Computed values

DFT-r2SCAN run on SrSc₃B₄O₁₂ (No. 155) finished: formation energy = -3.10 eV per atom
Boltzmann equation in PET-MAD, on a structure that the potential relaxed and DFT didn't run on Ta₄Pb₃O₁₃ (No. 160), temperature: 300 finished: mean lattice thermal conductivity at 300 K by the Boltzmann equation in a learned potential = 2.13 W/(m K), lattice thermal conductivity in its best direction at 300 K by the Boltzmann equation in a learned potential = 2.25 W/(m K), lattice thermal conductivity in its worst direction at 300 K by the Boltzmann equation in a learned potential = 2.07 W/(m K), ratio of the best direction's lattice thermal conductivity to the worst's at 300 K by the Boltzmann equation in a learned potential = 1.08, mean lattice thermal conductivity with one isotope of each element at 300 K by the Boltzmann equation in a learned potential = 2.13 W/(m K), mean width of the phonons, as a share of their frequency, at 300 K by the Boltzmann equation in a learned potential = 3.86 %